Q: What does HSE06 hybrid DFT give for BiFeO3 (R-3c) (remark: other calculations of this phase find no net moment)?
A: The net moment is 5.00 μB/formula unit.

Q: What does r2SCAN+rVV10 give for BrFe₂I₅ (Cm) (remark: another spin order may be lower)?
A: The net moment per formula unit is 10.0 μB.

Task: estimate the r2SCAN meta-GGA result for Ba2Ni3P3H (P4/mmm).
Answer: magnetic moment per formula unit 0.00 μB

Q: What does r2SCAN+rVV10 give for Ba₂O₆TeZn (R3̄m)?
A: The magnetic moment is 0.00 μB per formula unit.

Q: What does r2SCAN meta-GGA give for FeNi₄Pt (P3m1) (remark: another spin order may be lower)?
A: The net moment per formula unit is 5.88 μB.

Task: estimate the rVV10 result for TiCrI6 (R3) (remark: another spin order may be lower).
Answer: net magnetic moment 4.0 μB per formula unit

Q: What does DFT (PBEsol) give for Co₆NiRh (Pmm2) (remark: another spin order may be lower)?
A: The net magnetic moment per f.u. is 10.94 μB.

Q: What does r2SCAN meta-GGA give for Ba2LuNbO6 (Fm-3m)?
A: The magnetic moment is 0.00 μB/formula unit.

Task: estimate the r2SCAN meta-GGA result for Co₃Ni₂Pd (P6̄m2) (remark: another spin order may be lower).
Answer: total magnetic moment 7.52 μB/formula unit

Task: estimate the r2SCAN+rVV10 result for BaLa₂O₇W (P2₁/c).
Answer: magnetic moment per formula unit 0.00 μB

Q: What does DFT (PBEsol) give for F₆NaRe (Fm3̄m) (remark: other calculations of this phase find no net moment)?
A: The net moment per formula unit is 2.0 μB.

Q: What does DFT (PBEsol) give for NiO₃Sm (Pm3̄m) (remark: another spin order may be lower)?
A: The M_tot is 4.71 μB per formula unit.

Task: estimate the r2SCAN+rVV10 result for AcHgTl (P63/mmc).
Answer: total magnetic moment 0.00 μB per formula unit

Q: What does r2SCAN meta-GGA give for Mn₃Se₆Si₂ (P3̄1c)?
A: The magnetic moment per formula unit is 5.00 μB.

Task: estimate the r2SCAN meta-GGA result for Al₄C₃LaN (Cm).
Answer: net moment 0.00 μB/formula unit

Q: What does DFT-LDA give for rock-salt SrO (Fm-3m)?
A: The magnetic moment is 0.00 μB/formula unit.